Q: What does r²SCAN give for ScHfPtZn (space group F-43m)?
A: The volume-specific absorption cross-section σ_abs/V of a small sphere in H₂O (400–700 nm) is 20 μm²/μm³ and the volume-specific absorption cross-section σ_abs/V of a small sphere in H₂O (700–1350 nm) is 7.4 μm²/μm³.

Q: What does r²SCAN give for Zr₃Au₂Al (space group Fd-3m)?
A: The shear modulus μ is 45.3 GPa, the Young modulus is 122 GPa, the Poisson's ratio is 0.35, the ρ is 9.77 g/cc, the bulk modulus of elasticity is 132 GPa and the universal anisotropy index A^U is 0.41.